First-principles data

HfZr3S6 (#12) | DFT (r2SCAN) | states at the Fermi level 0.45 per eV per atom
Ti2Ge (#140) | DFT (r2SCAN) | bulk modulus 139 GPa
LiNbTeO6 (#146) | DFT-PBEsol | static permittivity 27
CaPS3 (#148) | PBEsol+D3(BJ) | mean electron mass 0.95 m_e
CaSc2TiO6 (#146) | MS-PBEl | calculated smallest direct gap 3.849 eV
Cu2Si2As3P (#5), at 600 K | DFT (r2SCAN) | frequency below which heat is carried (50%) 48 cm-1 | frequency below which heat is carried (90%) 107 cm-1
Sn3GeTe4 (#160) | r²SCAN+rVV10 | rms displacement along one axis at 298 K (Sn) 0.125 Å | rms displacement along one axis at 298 K (Ge) 0.136 Å | rms displacement along one axis at 298 K (Te) 0.113 Å
Hf3Cu4 (#139) | DFT (r2SCAN) | shear modulus 59.9 GPa | Young's modulus 157 GPa | Poisson ratio 0.31 | density 11.8 g/cm³ | hydrostatic bulk modulus 140 GPa | universal anisotropy index 0.43
In5SnSb3Te (#1) | r²SCAN + SOC (remark: The undoped crystal's own electrons and holes change the coefficient by 10 μV/K or more up to 10¹⁹ per cm³ at 300 K, up to 10¹⁹ at 600 K and up to 10²⁰ at 900 K, and the second set's often at heavier doping and lower temperature too. Those values, of which some even have their sign reversed, hang on the gap, and on giving electrons and holes the same relaxation time. r2SCAN usually makes a gap too narrow. HSE06 gives these bands a gap of 0.12 eV) | undoped conductivity over relaxation time (third, 300 K) 0.40 ×10¹⁸ per Ω m s | undoped conductivity over relaxation time (third, 600 K) 1.1 ×10¹⁸ per Ω m s | undoped conductivity over relaxation time (third, 900 K) 1.9 ×10¹⁸ per Ω m s
KNaThBr6 (P-31c) | hybrid DFT (HSE06) | calculated band gap 5.7 eV
Ba4ScRu3O12 (#166) | DFT (r2SCAN) | largest spin moment within a sphere 1.28 μB
BaIrGe (#198) | DFT (r2SCAN) | unscreened plasma energy of free electrons 2.87 eV | lowest plasmon 11.62 eV | sunlight absorbed by an opaque piece 54 % | daylight through a 10 nm film 27 % | mean interband ε2 from 800 to 2500 nm 15